Calculated properties

At the r²SCAN+U+rVV10 level, Cs3Co2W2Cl13 (Cm) shows a conventional cell volume (40 atoms) of 1083 Å³.

According to DFT (PBEsol), cristobalite-type BAsO$_{4}$ (I-4, No. 82) has a unit cell volume (Z = 2) of 139.3 Å³.

According to DFT (PBEsol), TaCu (R-3m) has a unit cell volume (hexagonal axes) of 90.35 Å³, a number of formula units Z of 3 and a volume per atom of 15.06 Å³.

At the DFT (PBEsol) level, Ba$_{2}$NiHg (R3m, No. 160) shows a unit cell volume (hexagonal axes, Z = 3) of 440.3 Å³.